Ti6Ni5Pt in P-1; r²SCAN; energy above the ground-state hull 42 meV atom⁻¹; cohesive energy per atom 5.23 eV atom⁻¹; Fermi-level density of states 0.79 per eV per atom; Sommerfeld parameter γ from the bare DOS at E_F 22.3 mJ/(mol K²); density 7.79 g/cm^3; energy of formation including the spin-orbit interaction -0.479 eV atom⁻¹
ScHfFeIr in F-43m; r²SCAN; energy above the ground-state hull 86 meV atom⁻¹; cohesive energy per atom 6.17 eV atom⁻¹; Fermi-level density of states 0.30 per eV per atom; Sommerfeld parameter γ from the bare DOS at E_F 2.84 mJ/(mol K²); density 12.04 g/cm^3; energy of formation including the spin-orbit interaction -0.624 eV atom⁻¹
RhPd4Pt4 in I4/mmm; r²SCAN; energy above the ground-state hull 23 meV atom⁻¹; cohesive energy per atom 4.96 eV atom⁻¹; Fermi-level density of states 1.19 per eV per atom; Sommerfeld parameter γ from the bare DOS at E_F 25.29 mJ/(mol K²); density 16.08 g/cm^3; energy of formation including the spin-orbit interaction -0.016 eV atom⁻¹
K2U2HfTe6 in C2/m; r2SCAN+rVV10; energy above the ground-state hull 35 meV atom⁻¹; cohesive energy per atom 4.37 eV atom⁻¹; Fermi-level density of states 0.05 per eV per atom; Sommerfeld parameter γ from the bare DOS at E_F 1.4 mJ/(mol K²); density 6.07 g/cm^3; energy of formation including the spin-orbit interaction -1.120 eV atom⁻¹
FeAu2 in C2/m; r²SCAN; energy above the ground-state hull 50 meV atom⁻¹; cohesive energy per atom 3.79 eV atom⁻¹; Fermi-level density of states 0.47 per eV per atom; Sommerfeld parameter γ from the bare DOS at E_F 3.30 mJ/(mol K²); density 15.63 g/cm^3; energy of formation including the spin-orbit interaction 0.039 eV atom⁻¹
Ag2In8Sn3 in C2/m; r²SCAN; energy above the ground-state hull 92 meV atom⁻¹; cohesive energy per atom 2.61 eV atom⁻¹; Fermi-level density of states 0.37 per eV per atom; Sommerfeld parameter γ from the bare DOS at E_F 11.3 mJ/(mol K²); density 7.13 g/cm^3; energy of formation including the spin-orbit interaction 0.061 eV atom⁻¹
PtZr6Cl15 in Im-3m; r2SCAN+rVV10; energy above the ground-state hull 6 meV atom⁻¹; cohesive energy per atom 4.83 eV atom⁻¹; Fermi-level density of states 0.45 per eV per atom; Sommerfeld parameter γ from the bare DOS at E_F 23.5 mJ/(mol K²); density 3.85 g/cm^3; energy of formation including the spin-orbit interaction -2.030 eV atom⁻¹
ZrNb4Mn5 in P4/mmm; r²SCAN; energy above the ground-state hull 108 meV atom⁻¹; cohesive energy per atom 4.72 eV atom⁻¹; Fermi-level density of states 0.51 per eV per atom; Sommerfeld parameter γ from the bare DOS at E_F 12.1 mJ/(mol K²); density 7.94 g/cm^3
Cs6Au2O in P21/c; r²SCAN; energy above the ground-state hull 29 meV atom⁻¹; cohesive energy per atom 2.07 eV atom⁻¹; Fermi-level density of states 0.61 per eV per atom; Sommerfeld parameter γ from the bare DOS at E_F 12.96 mJ/(mol K²); density 4.49 g/cm^3; energy of formation including the spin-orbit interaction -0.515 eV atom⁻¹
La2PtZn7 in P-4m2; r²SCAN; energy above the ground-state hull 50 meV atom⁻¹; cohesive energy per atom 2.86 eV atom⁻¹; Fermi-level density of states 0.61 per eV per atom; Sommerfeld parameter γ from the bare DOS at E_F 14.4 mJ/(mol K²); density 8.00 g/cm^3; energy of formation including the spin-orbit interaction -0.468 eV atom⁻¹
BaInSn2 in Pnma; r²SCAN; energy above the ground-state hull 57 meV atom⁻¹; cohesive energy per atom 3.23 eV atom⁻¹; Fermi-level density of states 0.35 per eV per atom; Sommerfeld parameter γ from the bare DOS at E_F 3.28 mJ/(mol K²); density 6.09 g/cm^3; energy of formation including the spin-orbit interaction -0.496 eV atom⁻¹
ScHfCr4 in F222; r²SCAN; energy above the ground-state hull 157 meV atom⁻¹; cohesive energy per atom 3.90 eV atom⁻¹; Fermi-level density of states 1.03 per eV per atom; Sommerfeld parameter γ from the bare DOS at E_F 14.52 mJ/(mol K²); density 6.96 g/cm^3; energy of formation including the spin-orbit interaction 0.154 eV atom⁻¹
BaSrCuTe3 in Cmcm; r2SCAN+rVV10; energy above the ground-state hull 97 meV atom⁻¹; cohesive energy per atom 3.95 eV atom⁻¹; Fermi-level density of states 0.52 per eV per atom; Sommerfeld parameter γ from the bare DOS at E_F 7.26 mJ/(mol K²); density 5.59 g/cm^3; energy of formation including the spin-orbit interaction -1.316 eV atom⁻¹
SnBiSb2 in P4/mmm; r2SCAN+rVV10; energy above the ground-state hull 42 meV atom⁻¹; cohesive energy per atom 2.87 eV atom⁻¹; Fermi-level density of states 0.52 per eV per atom; Sommerfeld parameter γ from the bare DOS at E_F 4.88 mJ/(mol K²); density 7.88 g/cm^3; energy of formation including the spin-orbit interaction 0.048 eV atom⁻¹
Fe4As3 in C2/m; r²SCAN; energy above the ground-state hull 64 meV atom⁻¹; cohesive energy per atom 3.92 eV atom⁻¹; Fermi-level density of states 0.58 per eV per atom; Sommerfeld parameter γ from the bare DOS at E_F 9.59 mJ/(mol K²); density 7.35 g/cm^3
HfRhSn in F-43m; r²SCAN; energy above the ground-state hull 24 meV atom⁻¹; cohesive energy per atom 5.77 eV atom⁻¹; Fermi-level density of states 1.19 per eV per atom; Sommerfeld parameter γ from the bare DOS at E_F 8.43 mJ/(mol K²); density 10.62 g/cm^3; energy of formation including the spin-orbit interaction -0.749 eV atom⁻¹
HgSnS in Cmcm; r2SCAN+rVV10; energy above the ground-state hull 83 meV atom⁻¹; cohesive energy per atom 2.69 eV atom⁻¹; Fermi-level density of states 0.07 per eV per atom; Sommerfeld parameter γ from the bare DOS at E_F 0.51 mJ/(mol K²); density 7.42 g/cm^3; energy of formation including the spin-orbit interaction -0.246 eV atom⁻¹
YPd9Au2 in P4/mmm; r²SCAN; energy above the ground-state hull 18 meV atom⁻¹; cohesive energy per atom 4.32 eV atom⁻¹; Fermi-level density of states 0.92 per eV per atom; Sommerfeld parameter γ from the bare DOS at E_F 26.0 mJ/(mol K²); density 12.39 g/cm^3; energy of formation including the spin-orbit interaction -0.332 eV atom⁻¹
Y2ScPdGa3Ge2 in Amm2; r²SCAN; energy above the ground-state hull 20 meV atom⁻¹; cohesive energy per atom 4.44 eV atom⁻¹; Fermi-level density of states 0.41 per eV per atom; Sommerfeld parameter γ from the bare DOS at E_F 8.82 mJ/(mol K²); density 6.61 g/cm^3
EuCoGe3 in I4mm; r²SCAN; energy above the ground-state hull 0.0 meV atom⁻¹; cohesive energy per atom 4.16 eV atom⁻¹; Fermi-level density of states 0.52 per eV per atom; Sommerfeld parameter γ from the bare DOS at E_F 6.10 mJ/(mol K²); density 7.88 g/cm^3
K3CeTh2Se6 in C2/m; r2SCAN+rVV10; energy above the ground-state hull 45 meV atom⁻¹; cohesive energy per atom 4.86 eV atom⁻¹; Fermi-level density of states 0.73 per eV per atom; Sommerfeld parameter γ from the bare DOS at E_F 20.8 mJ/(mol K²); density 5.49 g/cm^3; energy of formation including the spin-orbit interaction -1.852 eV atom⁻¹
Ti2NbCo3 in Imma; r²SCAN; energy above the ground-state hull 10 meV atom⁻¹; cohesive energy per atom 5.30 eV atom⁻¹; Fermi-level density of states 0.55 per eV per atom; Sommerfeld parameter γ from the bare DOS at E_F 7.74 mJ/(mol K²); density 7.34 g/cm^3
CeBC in P212121; r²SCAN; energy above the ground-state hull 57 meV atom⁻¹; cohesive energy per atom 6.42 eV atom⁻¹; Fermi-level density of states 0.61 per eV per atom; Sommerfeld parameter γ from the bare DOS at E_F 4.32 mJ/(mol K²); density 6.29 g/cm^3
MgHfNi2 in P4/mmm; r²SCAN; energy above the ground-state hull 68 meV atom⁻¹; cohesive energy per atom 4.65 eV atom⁻¹; Fermi-level density of states 0.61 per eV per atom; Sommerfeld parameter γ from the bare DOS at E_F 5.72 mJ/(mol K²); density 8.75 g/cm^3; energy of formation including the spin-orbit interaction -0.314 eV atom⁻¹